Simulation summary

With DFT-HSE06, we obtain for Mn2(BF4)F3 [C2] a magnetic moment of 0.00 μB/formula unit.

With r2SCAN+rVV10, we obtain for EuFe2PAs [I4mm] (remark: another spin order may be lower) a total spin moment per formula unit of 10.31 μB.

Calculations on gadolinium orthotantalate (GdTaO₄) [I4₁/a, #88] with DFT-PBEsol (remark: other calculations of this phase find no net moment) yield a magnetic moment of 7.00 μB/formula unit.

With DFT-r2SCAN, we obtain for Na9Be3B10O21(BO3) [R3] a net moment of 0.00 μB/formula unit.